Simulation summary

Mg2CdZnO4 (space group No. 121) / rev-vdW-DF2 / volume of the conventional unit cell 208.9 Å³ / number of atoms in the cell 16
Al5InAs6 (space group No. 157) / GFN1-xTB (tight binding) / unit-cell volume 267.1 Å³ / number of formula units Z 1 / volume per atom 22.26 Å³
ThSiS4 (space group No. 122) / PBEsol / unit cell volume (24 atoms) 556.1 Å³ / volume per atom 23.17 Å³
La2RhGa (space group No. 123) / PBEsol / unit-cell volume 94.45 Å³ / number of atoms in the cell 4
C12H18BBrN3P (space group P-1) / r2SCAN+rVV10 / unit cell volume 721.4 Å³ / number of atoms in the cell 72
CoPtNi2Si4 (space group No. 6) / PBEsol / volume of the conventional unit cell 99.81 Å³ / number of atoms in the cell 8 / volume per atom 12.48 Å³
Ni3SnTeO8 (space group R-3m) / r2SCAN+U / unit-cell volume (hexagonal axes, Z = 3) 466.8 Å³
wurtzite lithium chloride / SCAN / unit-cell volume 81.40 Å³ / number of atoms in the cell 4 / volume per atom 20.35 Å³
HgCdSe2 (space group No. 8) / PBEsol / conventional cell volume 455.7 Å³ / number of formula units Z 4
GeCl3 (space group No. 148) / r2SCAN+D3(BJ) / volume of the conventional unit cell (hexagonal axes) 714.6 Å³ / number of atoms in the cell 24
WTi2Se6 (space group No. 187) / r2SCAN+rVV10 / unit-cell volume 200.8 Å³ / number of atoms in the cell 9 / volume per atom 22.31 Å³
CdRh2S4 (space group No. 227) / r2SCAN / volume of the unit cell 1062 Å³ / number of atoms in the cell 56
ScAuGa (space group No. 187) / MACE-MPA-0 (machine-learned potential) / cell volume 55.95 Å³ / number of formula units Z 1
Mg3CdZnTe5 (space group No. 160) / r2SCAN / cell volume (hexagonal axes, 30 atoms) 991.5 Å³
AuAg2Sn (space group No. 156) / PBEsol / unit cell volume (4 atoms) 75.28 Å³
LaCuSn3 (space group No. 107) / r2SCAN / volume of the conventional unit cell 251.8 Å³ / number of formula units Z 2 / volume per atom 25.18 Å³